DFT results

barium aluminum borate difluoride (BaAl(BO3)F2) (P-62c), Vac(B)
functional: r2SCAN with HSE06 band edges
unpaired electrons (charge +2): 1
unpaired electrons (charge +1): 0.00
unpaired electrons (charge -1): 0.00
unpaired electrons (charge -2): 1
unpaired electrons (charge -3): 0.00

RbTi2Br9 (P2/c), Nb(Ti)
functional: r2SCAN+rVV10 with HSE06 band edges
unpaired electrons (charge +1): 0.00
unpaired electrons (charge 0): 1

CaY2ZrO6 (R3), F on O's site, site 9b at 0.06 0.67 0.27
functional: r2SCAN with HSE06 band edges
remark: further charges may be stable
unpaired electrons (charge +1): 0.00
unpaired electrons (charge 0): 1

barium zinc oxide (BaZnO2) (P3121), Mn(Zn)
functional: r2SCAN with HSE06 band edges
unpaired electrons (charge +3): 2
unpaired electrons (charge +2): 3
unpaired electrons (charge +1): 4
unpaired electrons (charge 0): 5

KScO2 (R-3m), Mg(Sc)
functional: r2SCAN with HSE06 band edges
remark: further charges may be stable
unpaired electrons (charge 0): 1
unpaired electrons (charge -1): 0.00

Ba3Ca2Si2N6 (C2/c), Vac(Ba), crystallographic site 8f, atomic coordinates (0.06, 0.24, 0.99)
functional: r2SCAN with HSE06 band edges
remark: further charges may be stable
unpaired electrons (charge -1): 1
unpaired electrons (charge -2): 0.00

α-vanadia, Mo(V)
functional: r2SCAN+rVV10 with HSE06 band edges
remark: further charges may be stable
unpaired electrons (charge +1): 0.00
unpaired electrons (charge 0): 1

chromium(VI) oxide (CrO3) (Ama2), Li(i)
functional: r2SCAN+rVV10 with HSE06 band edges
remark: further charges may be stable
unpaired electrons (charge +1): 0.00
unpaired electrons (charge 0): 1

two-layer pseudowollastonite (CaSiO3) (C2/c), La on Ca's site, site 8f at 0.09 0.24 0.5
functional: r2SCAN with HSE06 band edges
remark: further charges may be stable
unpaired electrons (charge +1): 0.00
unpaired electrons (charge 0): 1

In2Te2Se (Cc), N(Te), Wyckoff site 4a, x = 0.15, y = 0.28, z = 0.9
functional: r2SCAN+rVV10 with HSE06 band edges
remark: further charges may be stable
unpaired electrons (charge 0): 1
unpaired electrons (charge -1): 0.00

Li8Nb2O9 (P-1), Co on Li's site, site 2i at 0.29 0.63 0.05
functional: r2SCAN with HSE06 band edges
remark: further charges may be stable
unpaired electrons (charge +4): 2
unpaired electrons (charge +3): 1
unpaired electrons (charge +2): 0.00
unpaired electrons (charge +1): 3
unpaired electrons (charge 0): 2

Sr5CaAl2O8F2 (Fmm2), Vac(Al)
functional: r2SCAN with HSE06 band edges
unpaired electrons (charge +3): 2
unpaired electrons (charge +2): 1
unpaired electrons (charge +1): 0.00
unpaired electrons (charge 0): 1
unpaired electrons (charge -1): 0.00
unpaired electrons (charge -2): 1

La2MgO4 (I4/mmm), Vac(O), on the 4e position, fractional coordinates 0, 0, 0.18
functional: r2SCAN with HSE06 band edges
remark: further charges may be stable; The perfect crystal gains by a distortion that a defect or a carrier set off in another calculation, so it is probably unstable at 0 K, and these numbers are for the undistorted form
unpaired electrons (charge +2): 0.00
unpaired electrons (charge +1): 1

wurtzstannite copper zinc tin sulfide, Cu(Zn)
functional: r2SCAN with HSE06 band edges
unpaired electrons (charge 0): 1
unpaired electrons (charge -1): 0.00

InAlN2 (I-42d), Vac(Al)
functional: r2SCAN with HSE06 band edges
unpaired electrons (charge +3): 0.00
unpaired electrons (charge +2): 1
unpaired electrons (charge +1): 0.00
unpaired electrons (charge 0): 1
unpaired electrons (charge -1): 2
unpaired electrons (charge -2): 1

columbite-type magnesium metaniobate, W(Nb)
functional: r2SCAN with HSE06 band edges
remark: further charges may be stable
unpaired electrons (charge +1): 0.00
unpaired electrons (charge 0): 1
unpaired electrons (charge -3): 0.00